Ni31Si12 in P321; optB86b-vdW; spin magnetic moment μ$_S$ on the nickel atom 0.00 μ_B